* La3NiIr2Zn3 [P-62m]: r²SCAN Bader volume averaged over La sites 20.8 Å^3, Bader volume averaged over Ni sites 17.8 Å^3, Bader volume averaged over Ir sites 26.2 Å^3, Bader volume averaged over Zn sites 17.2 Å^3
* Nb3TiC2As2 [#156]: r²SCAN Bader volume averaged over Ti sites 9.1 Å^3, Bader volume averaged over Nb sites 12.5 Å^3, Bader volume averaged over C sites 12.4 Å^3, Bader volume averaged over As sites 20.6 Å^3
* Zn2Au5 [#72]: r²SCAN Bader volume averaged over Au sites 19.2 Å^3, Bader volume averaged over Zn sites 11.0 Å^3
* NbMnF6 [#225]: r2SCAN+U Bader volume averaged over Mn sites 10.0 Å^3, Bader volume averaged over Nb sites 10.4 Å^3, Bader volume averaged over F sites 16.6 Å^3
* PaY2Tl2Se6 [#12]: r2SCAN+rVV10 Bader volume averaged over Tl sites 32.2 Å^3, Bader volume averaged over Y sites 15.3 Å^3, Bader volume averaged over Pa sites 21.3 Å^3, Bader volume averaged over Se sites 36.5 Å^3
* MnCu6Y4S10 [#2]: r²SCAN Bader volume averaged over Y sites 14.5 Å^3, Bader volume averaged over Cu sites 12.3 Å^3, Bader volume averaged over Mn sites 11.3 Å^3, Bader volume averaged over S sites 23.2 Å^3
* Pt2NdSi2 [#129]: r²SCAN Bader volume averaged over Nd sites 18.3 Å^3, Bader volume averaged over Pt sites 23.2 Å^3, Bader volume averaged over Si sites 12.0 Å^3
* CaB4O6F2 [P-1]: r²SCAN Bader volume averaged over Ca sites 12.1 Å^3, Bader volume averaged over B sites 1.4 Å^3, Bader volume averaged over O sites 15.9 Å^3, Bader volume averaged over F sites 15.8 Å^3
* Ag2PdY3 [#123]: r²SCAN Bader volume averaged over Y sites 16.6 Å^3, Bader volume averaged over Pd sites 28.9 Å^3, Bader volume averaged over Ag sites 29.7 Å^3
* NbZrAs [#62]: r²SCAN Bader volume averaged over Zr sites 15.5 Å^3, Bader volume averaged over Nb sites 17.7 Å^3, Bader volume averaged over As sites 21.6 Å^3
* PtTa2Te7 [#12]: r2SCAN+rVV10 Bader volume averaged over Pt sites 20.3 Å^3, Bader volume averaged over Ta sites 15.0 Å^3, Bader volume averaged over Te sites 32.4 Å^3
* SnGa2LiBr5 [#36]: r2SCAN+rVV10 Bader volume averaged over Li sites 3.7 Å^3, Bader volume averaged over Ga sites 24.3 Å^3, Bader volume averaged over Sn sites 24.8 Å^3, Bader volume averaged over Br sites 35.6 Å^3
* Li8ThO6 [R-3]: r²SCAN Bader volume averaged over Li sites 3.1 Å^3, Bader volume averaged over Th sites 18.0 Å^3, Bader volume averaged over O sites 18.3 Å^3
* MnScB4 [#55]: r²SCAN Bader volume averaged over Sc sites 9.2 Å^3, Bader volume averaged over Mn sites 9.1 Å^3, Bader volume averaged over B sites 8.6 Å^3
* Au5PdY6 [#65]: r²SCAN Bader volume averaged over Y sites 15.6 Å^3, Bader volume averaged over Pd sites 28.0 Å^3, Bader volume averaged over Au sites 30.4 Å^3
* Pt4Pd3Sb [#139]: r²SCAN Bader volume averaged over Pd sites 14.4 Å^3, Bader volume averaged over Pt sites 16.9 Å^3, Bader volume averaged over Sb sites 14.9 Å^3
* Re2Hf [#194]: r²SCAN Bader volume averaged over Hf sites 13.3 Å^3, Bader volume averaged over Re sites 19.0 Å^3
* Sr2CuO2(CO3) [I4/m]: r²SCAN Bader volume averaged over Sr sites 16.4 Å^3, Bader volume averaged over Cu sites 10.1 Å^3, Bader volume averaged over C sites 2.9 Å^3, Bader volume averaged over O sites 13.7 Å^3
* TiZr3 [#44]: r²SCAN Bader volume averaged over Zr sites 23.0 Å^3, Bader volume averaged over Ti sites 18.9 Å^3
* InAu8Ag3 [#10]: r²SCAN Bader volume averaged over Ag sites 15.7 Å^3, Bader volume averaged over Au sites 18.8 Å^3, Bader volume averaged over In sites 15.4 Å^3
* pyrochlore Ir2La2O7: r²SCAN Bader volume averaged over La sites 17.4 Å^3, Bader volume averaged over Ir sites 13.0 Å^3, Bader volume averaged over O sites 12.0 Å^3
* NdPS4 [I41/acd]: r²SCAN Bader volume averaged over Nd sites 19.3 Å^3, Bader volume averaged over P sites 10.0 Å^3, Bader volume averaged over S sites 29.1 Å^3
* Ga2SiO4F2 [#62]: r²SCAN Bader volume averaged over Ga sites 6.6 Å^3, Bader volume averaged over Si sites 2.9 Å^3, Bader volume averaged over O sites 13.2 Å^3, Bader volume averaged over F sites 11.9 Å^3
* BiSbSeBr [#166]: r2SCAN+rVV10 Bader volume averaged over Bi sites 23.9 Å^3, Bader volume averaged over Sb sites 36.3 Å^3, Bader volume averaged over Se sites 33.9 Å^3, Bader volume averaged over Br sites 35.9 Å^3
* Al3GaLa2 [#69]: r²SCAN Bader volume averaged over La sites 25.0 Å^3, Bader volume averaged over Ga sites 31.9 Å^3, Bader volume averaged over Al sites 23.2 Å^3
* Rb2NaScBi2 [Ibam]: r2SCAN+rVV10 Bader volume averaged over Rb sites 33.8 Å^3, Bader volume averaged over Na sites 11.1 Å^3, Bader volume averaged over Sc sites 14.8 Å^3, Bader volume averaged over Bi sites 66.7 Å^3
* AuPdLa [#63]: r²SCAN Bader volume averaged over La sites 20.9 Å^3, Bader volume averaged over Pd sites 22.6 Å^3, Bader volume averaged over Au sites 25.5 Å^3
* Bi2Pb2KRb [#44]: r2SCAN+rVV10 Bader volume averaged over Rb sites 29.5 Å^3, Bader volume averaged over K sites 24.4 Å^3, Bader volume averaged over Pb sites 38.9 Å^3, Bader volume averaged over Bi sites 44.0 Å^3
* GaZn6AuBa2 [#12]: r²SCAN Bader volume averaged over Ba sites 29.3 Å^3, Bader volume averaged over Au sites 28.0 Å^3, Bader volume averaged over Zn sites 19.5 Å^3, Bader volume averaged over Ga sites 24.3 Å^3
* CsBe2UCl8 [R-3]: r2SCAN+U Bader volume averaged over Cs sites 38.9 Å^3, Bader volume averaged over Be sites 1.8 Å^3, Bader volume averaged over U sites 22.1 Å^3, Bader volume averaged over Cl sites 33.1 Å^3
* GaPd6Fe2 [#69]: r²SCAN Bader volume averaged over Fe sites 10.2 Å^3, Bader volume averaged over Pd sites 16.3 Å^3, Bader volume averaged over Ga sites 11.2 Å^3
* Sc3CuGa3Ge2 [P-62m]: r²SCAN Bader volume averaged over Sc sites 11.7 Å^3, Bader volume averaged over Cu sites 15.9 Å^3, Bader volume averaged over Ga sites 18.0 Å^3, Bader volume averaged over Ge sites 24.7 Å^3